OsSb₂ [Pnnm]
functional: r2SCAN
volume of the unit cell: 130.1 Å³
number of formula units Z: 2

Y₂HfO₅ [Cmcm]
functional: r2SCAN
volume of the unit cell (Z = 4): 496.0 Å³